DFT results

* kyanite-type Al2GeO5, Ge_i defect, Δμ at the growth limit of lowest defect ΔHf: r2SCAN with HSE06 band edges (remark: further charges may be stable) formation energy at the VBM for charge state +4 -7.77 eV, formation energy at the VBM for charge state +3 -4.29 eV, formation energy at the VBM for charge state +2 -1.18 eV, formation energy at the VBM for charge state +1 3.43 eV, formation energy at the VBM for charge state 0 7.96 eV
* Bi1 Sb3 Se6 (#11), Vac_Sb defect, 2e site, x = 0.59, y = 0.25, z = 0.64, in the growth limit that most favours the defect: r2SCAN+rVV10 with HSE06 band edges formation energy at the VBM for charge state +3 1.02 eV, formation energy at the VBM for charge state +2 0.85 eV, formation energy at the VBM for charge state +1 0.67 eV, formation energy at the VBM for charge state -1 1.13 eV, formation energy at the VBM for charge state -3 1.36 eV